First-principles data

Crystal; Symmetry; Method; Shear modulus [GPa]; Young's modulus [GPa]; Poisson ratio; Density [g/cm³]; Hydrostatic bulk modulus [GPa]; Universal anisotropy index
BaMg2RuGa; P4/mmm, No. 123; r2SCAN; 26.4; 68.2; 0.29; 4.68; 54.5; 2.7